r2SCAN meta-GGA run on hexagonal Al1 N4 Ti4 (P6₃/mmc, hexagonal) finished: total spin moment per formula unit = 0.00 μB
HSE06 hybrid DFT run on monoclinic Nb1 O4 Ta1 (P2₁, monoclinic) finished: total spin moment per formula unit = 0.00 μB
DFT (PBE) run on Co2Ni3Cu2 (R3m) (remark: another spin order may be lower) finished: total spin moment per formula unit = 5.13 μB
r2SCAN meta-GGA run on rhombohedral Co2 Cu1 Ni4 (R-3m, rhombohedral) (remark: the magnetic order is undecided) finished: total spin moment per formula unit = 6.48 μB